Q: What does DFT-PBEsol give for tetragonal AgCuIn4 (P4/mmm)?
A: The cell volume is 131.5 Å³ and the number of formula units Z is 1.

Task: estimate the r2SCAN+rVV10 result for Nd2NCl3 (Pbcn).
Answer: cell volume 571.0 Å³ and number of atoms in the cell 24

Q: What does r2SCAN+rVV10 give for orthorhombic MnS2Sn (Pmn2_1)?
A: The cell volume (Z = 20) is 1848 Å³.

Task: estimate the DFT (r2SCAN) result for La2Ni5Ga3 (Ibam).
Answer: cell volume 668.8 Å³, number of atoms in the cell 40 and volume per atom 16.72 Å³

Q: What does DFT-PBEsol give for orthorhombic LiNa3S4 (Amm2)?
A: The cell volume is 394.3 Å³ and the number of formula units Z is 2.

Task: estimate the DFT (r2SCAN) result for hexagonal In3Mg3Ni2Rh (P-62m).
Answer: cell volume (9 atoms) 152.9 Å³

Task: estimate the DFT (r2SCAN) result for orthorhombic N3NdTh2 (Fddd).
Answer: cell volume 1655 Å³ and number of atoms in the cell 96

Task: estimate the DFT (r2SCAN) result for rhombohedral Ir9LaO30Rb10 (R-3m).
Answer: cell volume (hexagonal axes, Z = 3) 2484 Å³

Q: What does rVV10 give for monoclinic SSb2Se2 (C2/m)?
A: The cell volume (20 atoms) is 562.1 Å³.

Q: What does SevenNet-l3i5 (machine-learned potential) give for orthorhombic Ge5Si3 (Pmm2)?
A: The cell volume is 178.9 Å³ and the number of formula units Z is 1.

Task: estimate the r2SCAN+rVV10 result for Mg3Sb2As2O6F6 (Fmm2).
Answer: cell volume (Z = 4) 1011 Å³

Q: What does r2SCAN+rVV10 give for tetragonal IrSi3Th (I4mm)?
A: The cell volume (Z = 2) is 175.8 Å³.

Task: estimate the DFT-PBEsol result for PbGe3O8 (R-3).
Answer: cell volume (hexagonal axes, 36 atoms) 350.3 Å³

Task: estimate the DFT (r2SCAN) result for trigonal Ga3O14Si2Sr3Ta (P321).
Answer: cell volume 303.4 Å³ and number of atoms in the cell 23

Task: estimate the DFT-PBE result for O2Ti(B).
Answer: cell volume (Z = 8) 293.3 Å³

Task: estimate the hybrid DFT (HSE06) result for trigonal Cu3Mg3S4Te2 (P3m1).
Answer: cell volume 272.3 Å³ and number of atoms in the cell 12

Task: estimate the r2SCAN+rVV10 result for cubic La3Sn (Pm-3m).
Answer: cell volume (Z = 1) 126.3 Å³ and volume per atom 31.57 Å³

Task: estimate the SOGGA11 result for orthorhombic Al5Nb (Amm2).
Answer: cell volume (Z = 2) 200.8 Å³

Q: What does r2SCAN+D3(BJ) give for B3P2As (I-4m2)?
A: The cell volume (12 atoms) is 146.1 Å³.

Q: What does BLYP give for tetragonal Ge3Ta5 (I4/mcm)?
A: The cell volume is 559.0 Å³ and the number of formula units Z is 4.

Task: estimate the DFT (r2SCAN) result for monoclinic Al11LaRu (C2/m).
Answer: cell volume 444.1 Å³, number of atoms in the cell 26 and volume per atom 17.08 Å³

Task: estimate the rVV10 result for Sn3S2Se4 (P3m1).
Answer: cell volume 232.7 Å³, number of atoms in the cell 9 and volume per atom 25.86 Å³

Task: estimate the MACE-MPA-0 (machine-learned potential) result for monoclinic CMoNZr2 (C2).
Answer: cell volume (Z = 4) 271.9 Å³

Q: What does r2SCAN+D4 give for rhombohedral Al3In2N2Sb3 (R3m)?
A: The cell volume (hexagonal axes) is 686.7 Å³ and the number of atoms in the cell is 30.

Q: What does r2SCAN+rVV10 give for rhombohedral Ge3SbTe5Tl (R3m)?
A: The cell volume (hexagonal axes) is 882.3 Å³, the number of atoms in the cell is 30 and the volume per atom is 29.41 Å³.

Q: What does DFT-PBEsol give for trigonal Ca4Cu2Te3 (P-3m1)?
A: The cell volume (9 atoms) is 240.7 Å³.

Q: What does DFT-PBEsol give for orthorhombic Cu3In (Pmmn)?
A: The cell volume (8 atoms) is 108.8 Å³.

Task: estimate the r2SCAN+rVV10 result for CoIrS3 (Pna21).
Answer: cell volume (20 atoms) 292.0 Å³ and volume per atom 14.60 Å³

Task: estimate the SevenNet-0 (machine-learned potential) result for Pb2ZrNbO6 (P4/mmm).
Answer: cell volume (Z = 1) 144.1 Å³

Q: What does DFT (r2SCAN) give for tetragonal Cu2O2Sr (I4_1/amd)?
A: The cell volume is 293.2 Å³ and the number of formula units Z is 4.

Q: What does GFN1-xTB (tight binding) give for Cu?
A: The cell volume is 55.96 Å³ and the number of atoms in the cell is 4.

Q: What does DFT-PBE give for TiV2O5 (C2/c)?
A: The cell volume (32 atoms) is 336.6 Å³.